First-principles data

potassium lanthanum zirconium oxide KLaZr2O6 in Pmma by CHGNet 0.3.0 (machine-learned potential) → volume of the conventional unit cell 288.4 Å³, number of formula units Z 2
Co2PtNi intermetallic in Cmmm by PBE → unit cell volume (8 atoms) 98.54 Å³, volume per atom 12.32 Å³
InGaSSe in R3m by LDA → unit cell volume (hexagonal axes, 24 atoms) 580.5 Å³, volume per atom 24.19 Å³
hcp palladium by BLYP → volume of the unit cell (2 atoms) 32.75 Å³